formula	space group	functional	energy above hull [meV/atom]	cohesive energy [eV/atom]	states at Fermi level [per eV per atom]	unenhanced Sommerfeld coefficient [mJ/(mol K²)]	density [g/cm³]	formation energy with spin-orbit coupling [eV/atom]
La5 Ni2 Sb1	I4/mcm, no. 140	DFT (r2SCAN)	43	4.45	0.89	16.80	6.83	-0.517
SrCaAgTe3	Cmcm	r2SCAN+rVV10	106	3.71	0.53	7.56	5.53	-1.240